Calculated properties

monoclinic NbSc2KO6 (C2/m)
functional: GGA-PBEsol
cell volume per atom: 12.4 Å^3/atom

rhombohedral C5P4 (R3c), 0.5 GPa
functional: LDA
calculated E_g (direct): 2.433 eV

rhombohedral RhBaAs2 (R-3m)
functional: optB88-vdW
formation energy from the elements: -0.77 eV per atom

orthorhombic Li3NaSi6 (Pnma)
functional: r²SCAN with spin–orbit coupling
remark: The undoped crystal's own electrons and holes change the coefficient by 10 μV/K or more up to 10¹⁸ per cm³ at 300 K, up to 10¹⁹ at 600 K and up to 10²⁰ at 900 K, and the second set's often at heavier doping and lower temperature too. Those values hang on the gap, and on giving electrons and holes the same relaxation time. r2SCAN usually makes a gap too narrow. HSE06 gives these bands a gap of 0.47 eV
intrinsic conductivity normalised by the relaxation time τ at 300 K: 0.016 ×10¹⁸ per Ω m s
intrinsic conductivity normalised by the relaxation time τ at 600 K: 0.53 ×10¹⁸ per Ω m s
intrinsic conductivity normalised by the relaxation time τ at 900 K: 2.0 ×10¹⁸ per Ω m s